Calculated properties

According to r2SCAN+rVV10 shifted to the HSE06 gap, LiTlAg2Br6 (R3) has a refractive index at 589 nm (E ⊥ c) of 2.48 and a refractive index for 589 nm light polarised parallel to the c-axis of 2.57. According to HSE06+SOC, hole-type charge carriers in orthorhombic Bi2 S2 Se1 (#71) has a thermopower S with 1e+18 carriers/cm³ at 300 K of 385 μV/K, a thermopower S with 1e+19 carriers/cm³ at 300 K of 204 μV/K, a thermopower S with 1e+20 carriers/cm³ at 300 K of 100 μV/K and a thermopower S with 1e+21 carriers/cm³ at 300 K of 40 μV/K. At the r²SCAN level, orthorhombic Hf6 W1 Zn5 (#65) shows a density of states at the Fermi level with spin-orbit coupling of 0.64 per eV per atom and a binding energy per atom relative to free atoms (SOC included) of 4.47 eV per atom. According to r²SCAN, GeNb2O6 (Pnma) has an E_f of -2.46 eV per atom.